GGA-PBE predicts that corundum-type In₂O₃ (under biaxial strain of -1% in the (101̄0) plane) has an electron effective mass of 0.14 m_e. In the lab, unstrained In2O3 (cubic, Ia-3) shows an electron mass of 0.3 m_e. RPBE predicts that GaAlN2 (P3m1) has an electron effective mass of 0.22 m_e. r²SCAN gives rock-salt ZnO (Fm-3m) an electron effective mass of 0.22 m_e. When ZnO (hexagonal (C6v), P63mc) is measured, the electron mass is 0.28 m_e (single crystal). LDA gives the rubidium bismuth oxide RbBiO₂ (R3̄m) an electron effective mass of 0.33 m_e.